DFT results

Within r2SCAN, DyAgSi (space group P-62m) is found to have an ε1 at 633 nm of 8.4 and an imaginary part of the dielectric constant at a wavelength of 633 nm of 17.
Within r2SCAN, Nb2TaCaO8 (space group Cmmm) is found to have an interband contribution to ε2 at 0.5 eV of 1.7, an interband contribution to ε2 at 0.75 eV of 8.7, an interband contribution to ε2 at 1 eV of 5.6, an interband contribution to ε2 at 1.25 eV of 1.9, an interband contribution to ε2 at 1.5 eV of 0.93 and an interband contribution to ε2 at 2 eV of 0.13.
Within r2SCAN+rVV10, MAX-phase Ti2AlN(0001)/tetragonal SnO2(100) (remark: this method failed a lab check: work of separation) is found to have an interfacial work of separation of 5.21 J/m².
V3IrO9 (space group C2/c) was studied in r2SCAN+U shifted to the HSE06 gap, where its calculated blueshift of the absorption onset from the bandgap equals 0.11 eV, its energy at which direct absorption first reaches 10 per micrometre equals 1.97 eV, its α at 589 nm (direct transitions only) equals 8.6 per μm and its ideal solar cell efficiency for a 0.5 μm thick absorber with direct absorption only equals 25.9 %.
Within r2SCAN, Fe4MoZr (space group F-43m) (remark: metallic, and in good metals electrons carry most of the heat) is found to have a bulk/shear modulus ratio of 1.75, a vl of 5.90 km/s, a transverse speed of sound of 3.36 km/s, an average acoustic velocity of 3.73 km/s, a Debye temperature of 461 K and an amorphous limit of the lattice thermal conductivity of 1.2 W m-1 K-1.
Within r2SCAN+rVV10, C12H30CdI10N6O6 (space group P-1) is found to have a cell volume per atom of 14.5 A^3/atom.
Ru3CeB2 (space group P6/mmm) was studied in r2SCAN, where its boron 2p occupation number per atom equals 2.3 and its DOS-weighted average of E − EF over occupied B 2p states equals -3.75 eV.
Within r2SCAN, Zn4Ag2Cu3 (space group C2/m) is found to have an elastic stiffness C46 of -3.8 GPa.